First-principles data

Q: What does HSE06 give for HfPaCe₂N₄ [P2/m, No. 10]?
A: The theoretical band gap is 0.00 eV.

Q: What does r²SCAN+SOC give for Al₅Ru₃ [P4mm, No. 99]?
A: The theoretical band gap is 0.00 eV.

Task: estimate the r²SCAN-L result for BiTlS₂ [R3̄m, No. 166].
Answer: theoretical band gap 0.75 eV
In experiments on BiTlS2 (R-3m), the band gap is 0.4 eV.

Task: estimate the r²SCAN+rVV10 result for In2UBr4F2 [C2/m].
Answer: theoretical band gap 1.38 eV

Q: What does r²SCAN give for Hf3RhPd2Ga3 [P-6]?
A: The theoretical band gap is 0.00 eV.

Q: What does HSE06 give for ThZrGe2O8 [I-4m2]?
A: The theoretical band gap is 5.63 eV.

Task: estimate the r²SCAN result for AlNi₂Si [Fm3̄m, No. 225].
Answer: theoretical band gap 0.00 eV

Q: What does r²SCAN+D3(BJ)-ATM give for LuFrSe₂ [R3̄m, No. 166]?
A: The theoretical band gap is 2.13 eV.

Task: estimate the r²SCAN+rVV10 result for Ba₃TeSe₂ [P3̄m1, No. 164].
Answer: theoretical band gap 1.97 eV

Q: What does HSE06 give for CrLi₄SbPo₂O₁₂ [P1, No. 1]?
A: The theoretical band gap is 1.00 eV.

Q: What does r²SCAN give for AlZn₆PtBa₂ [R3̄m, No. 166]?
A: The theoretical band gap is 0.00 eV.

Q: What does r²SCAN+rVV10 give for OsBr₂Cl₈ [C2/m, No. 12]?
A: The theoretical band gap is 0.00 eV.

Task: estimate the PBEsol result for PbCd₂SiP₄ [I4̄2m, No. 121].
Answer: theoretical band gap 0.00 eV

Task: estimate the HSE06 result for the (10-10) surface of beta-Nb2C [P-31m] (15.6 Å film).
Answer: theoretical band gap 0.00 eV
In experiments on bulk NbC0.5 (alloy, orthorhombic), the band gap is 0 eV (a metal, no gap).

Q: What does HSE06 give for Sr4CoSbO8 [Cmmm]?
A: The theoretical band gap is 3.11 eV.

Q: What does PBEsol give for Zr₂Nb₂CN₃ [R3̄m, No. 166]?
A: The theoretical band gap is 0.00 eV.